| Compound | Space group | Case | Theory | Remark | Result |
|---|---|---|---|---|---|
| NiO2Zn | R-3m, No. 166 | - | HSE06 (on a learned potential's structures, which DFT didn't relax again where its forces were small, with any size correction from that potential's own relaxations, and in HSE06's lattice) | here with no correction for the supercell's size | migration barrier for O by vacancies along the easiest path, by HSE06 1.66 eV |
| Cu2Ga2HfZr | P-6m2, No. 187 | P-6m2 ordering, 75% unlike pairs | r2SCAN | doubtful: the cells may differ in a second way, such as a distortion that only some of them made, so their differences needn't come from the stated change | energy relative to the P-6m2 order with 50% unlike pairs -13.02 meV/atom |
| C14H12CoN2O10 | P-1, No. 2 | - | r2SCAN+rVV10 | - | Curie Weiss temperature -0.96 K |
| CaNaO6TaTi | Pc, No. 7 | - | r2SCANh | - | calculated band gap 3.85 eV |
| S4SrY2 | Cmcm, No. 63 | - | r2SCAN with spin–orbit coupling | - | valence spin splitting 0.00 meV; valence spin splitting coefficient α 0.00 eV Å; conduction spin splitting 0.00 meV; conduction spin splitting coefficient α 0.00 eV Å |
| BaBiSbO6 | P-31c | N on O's site | HSE06 | - | transition level above valence band (0/-1) 2.25 eV; transition level below conduction band (0/-1) 1.11 eV |
| barium zinc oxide | P3121, No. 152 | conduction-band electrons | r2SCAN with spin–orbit coupling | - | highest power factor over relaxation time (300 K) 2.6 ×10¹⁰ W/(m K² s); highest power factor over relaxation time (600 K) 7.1 ×10¹⁰ W/(m K² s); highest power factor over relaxation time (900 K) 13 ×10¹⁰ W/(m K² s) |
| ScZr | Pmmn, No. 59 | - | r2SCAN | - | plasma frequency 3.27 eV; rms Fermi velocity 2.69 ×10⁵ m/s; resistivity times mean free path 13.4 ×10⁻¹⁶ Ω m²; lowest plasma frequency 2.83 eV; highest plasma frequency 3.64 eV; resistivity times mean free path along best axis 10.9 ×10⁻¹⁶ Ω m² |
| Y8CP3S4 | R-3m | - | r2SCAN | - | wavelength (dip in reflectance) 730 nm; reflectance (dip in reflectance) 7 % |
| BaRhCu2 | R3m | - | r2SCAN | - | volume 21.8 Å³/atom |
| La4PRhTe2 | P2/m, No. 10 | - | r2SCAN+rVV10 | - | nearest neighbours (La–Rh) 2.85 Å; nearest neighbours (La–P) 2.96 Å; nearest neighbours (La–Te) 3.25 Å |
| Al2Ba2S5 | C2/c, No. 15 | - | r2SCAN+rVV10 | - | energy above hull 0.0 meV/atom; cohesive energy 4.95 eV/atom; density 3.53 g/cm³ |
| BS3Tb | Pna21, No. 33 | - | r2SCAN | - | isochoric specific heat at 298 K 0.383 J/(g K) |
| Nb2SSeTe2 | P3m1, No. 156 | - | LDA | - | density of states within about 0.2 eV of the Fermi level 0.923 states/eV per atom |
| germanium-tellurium-selenium glass (33 at.% Ge, 8 at.% Te and 59 at.% Se) | - | - | r2SCAN+rVV10 | a learned potential made the glass; this method failed its lab check; its conductivities tend to be low | Allen-Feldman thermal conductivity (600 K) 0.148 W/(m K) |
| BaIn2 | Imma | - | r2SCAN | - | states at the Fermi level 0.19 per eV per atom |